DFT results

trigonal Bi2Cu3Pt2Sb4 [#164] by r2SCAN+D4 -> conventional cell volume 237.4 Å³, number of atoms in the cell 11
orthorhombic tungsten tetraboride (WB4) [#71] by TM -> conventional cell volume 84.45 Å³, number of formula units Z 2
monoclinic Ca4IBr7 [#8] by r2SCAN -> conventional cell volume 819.5 Å³, number of atoms in the cell 24, volume per atom 34.15 Å³
sodalite-type magnesium monoxide by PBEsol -> conventional cell volume (12 atoms) 174.4 Å³
Zr2C [R-3m] by r2SCAN -> conventional cell volume (hexagonal axes) 156.0 Å³, number of atoms in the cell 9
orthorhombic Pd4Ho3Si4 [#71] by PBE -> conventional cell volume (Z = 2) 392.3 Å³
rutile titanium(IV) oxide by PBE -> conventional cell volume 63.95 Å³, number of formula units Z 2, volume per atom 10.66 Å³
tetragonal Al2Ir4MoNb [#123] by PBEsol -> conventional cell volume 113.7 Å³, number of atoms in the cell 8
trigonal Mg4SeTe3 [#156] by SCAN -> conventional cell volume (8 atoms) 252.7 Å³, volume per atom 31.59 Å³
L-Ta3LiO8 by SevenNet-0+D3(BJ) (machine-learned potential) -> conventional cell volume 553.7 Å³, number of atoms in the cell 48
CaMgRb2F6 [Fm-3m] by PET-MAD-S 1.6+D3(BJ) (machine-learned potential) -> conventional cell volume 603.1 Å³, number of formula units Z 4, volume per atom 15.08 Å³
PdP2 [R-3] by r2SCAN -> conventional cell volume (hexagonal axes, Z = 9) 495.5 Å³
tetragonal BaLi2GeO4 [#121] by HSE06+D3 -> conventional cell volume 199.7 Å³, number of formula units Z 2
Cu2AgAu2 [P4/mbm] by r2SCAN -> conventional cell volume (Z = 2) 155.7 Å³, volume per atom 15.57 Å³
tetragonal RuMo2Nb3 [#123] by HISS -> conventional cell volume 96.74 Å³, number of atoms in the cell 6, volume per atom 16.12 Å³
Ge3Si7 [Imm2] by PET-OMAD-S (machine-learned potential) -> conventional cell volume 414.2 Å³, number of formula units Z 2
tetragonal SnMgO2 [#99] by PBE+D3 -> conventional cell volume 69.06 Å³, number of atoms in the cell 4
orthorhombic SnAg [#51] by PBEsol -> conventional cell volume (Z = 2) 84.54 Å³
rhombohedral SiGe [#166] by PBE -> conventional cell volume (hexagonal axes) 263.3 Å³, number of formula units Z 6
orthorhombic OsHfP [#62] by r2SCAN -> conventional cell volume (Z = 4) 180.7 Å³
ScMgNi5 [P3m1] by r2SCAN -> conventional cell volume (Z = 6) 539.3 Å³
trigonal AlGaInP3 [#156] by PBEsol -> conventional cell volume (Z = 1) 131.5 Å³
trigonal Be3B [#164] by PBE -> conventional cell volume 29.96 Å³, number of formula units Z 1
NaYbP2S6 [P-1] by r2SCAN+D3 -> conventional cell volume 435.2 Å³, number of formula units Z 2
orthorhombic Ni2Ti4P3 [#38] by MACE-MPA-0 (machine-learned potential) -> conventional cell volume 236.9 Å³, number of atoms in the cell 18
tetragonal tungsten monophosphide (WP) [#109] by PBEsol -> conventional cell volume (Z = 4) 114.3 Å³
zinc blende strontium monoxide [#216] by rigid-ion Morse (force field) -> conventional cell volume (Z = 4) 185.4 Å³
tetragonal NbTaO5 [#129] by PBEsol -> conventional cell volume 197.0 Å³, number of atoms in the cell 14
orthorhombic SnSc32Sr15O64 [#42] by r2SCAN -> conventional cell volume (Z = 4) 5649 Å³, volume per atom 12.61 Å³
TiRhCoCu [F-43m] by r2SCAN -> conventional cell volume (Z = 4) 206.2 Å³
paraelectric lithium metaniobate [#167] by SevenNet-0 (machine-learned potential) -> conventional cell volume (hexagonal axes) 334.6 Å³, number of atoms in the cell 30
monoclinic As4Te3S3 [#8] by HSE06+D3 -> conventional cell volume 508.2 Å³, number of atoms in the cell 20